Simulation summary

Ir₅Mn₂GeB₂ (P4/mbm) by r2SCAN meta-GGA → Ge NQCC (absolute value) 41.4 MHz, maximum germanium nuclear quadrupole resonance (NQR) frequency 6.90 MHz, principal EFG component V_zz at the B site 0.28 ×10²¹ V/m², B NQCC (absolute value) 0.278 MHz
Ti₂AlN₃ (R3m) by r2SCAN meta-GGA → atomic volume 10 Å³/atom
Mg₇Y₄Si₆ (C2/m) by r2SCAN meta-GGA → interband ε_2 at 0.5 eV 21, interband ε_2 at 0.75 eV 22, interband ε_2 at 1 eV 19, interband ε_2 at 1.25 eV 17, interband ε_2 at 1.5 eV 18, interband ε_2 at 2 eV 19
Cs2ZnGeTe4 (C2/c), temperature: 300 by Boltzmann equation in r²SCAN+rVV10 → average lattice thermal conductivity at 300 K (r2SCAN+rVV10) 0.31 W/m·K, r2SCAN BTE phonon thermal conductivity κ_ph in the direction of poorest heat conduction at 300 K 0.21 W/m·K, κ_L anisotropy (max/min) at 300 K from the r²SCAN phonon BTE 1.80, average relative linewidth ⟨Γ/ω⟩ at 300 K from the r2SCAN phonon Boltzmann equation 4.53 %, coherence fraction κ_C/(κ_P + κ_C) at 300 K from r2SCAN BTE calculations 41.29 %
Li2TaBiSe6 (R-3) by DFT (PBEsol) → calculated density 6.367 g/cm3, mean NN distance 2.578 Å, lattice constant a 6.843 Å, mean Li-site bond distance (CN = 6) 2.644 Å
Ni₅Hf (Cmmm) by r2SCAN meta-GGA (remark: without LO-TO splitting) → highest Γ-point phonon frequency 266 cm^-1
BiMg₃Sb (P1̄) by r²SCAN+rVV10 → single-crystal elastic constant C11 74.3 GPa, single-crystal elastic constant C12 17.0 GPa, single-crystal elastic constant C13 24.9 GPa, single-crystal elastic constant C22 60.9 GPa, single-crystal elastic constant C23 17.1 GPa, single-crystal elastic constant C33 64.9 GPa
RhCeSi₃ (I4mm) by r2SCAN meta-GGA → product of resistivity and electron mean free path along the least favourable axis 29.4 ×10⁻¹⁶ Ω m²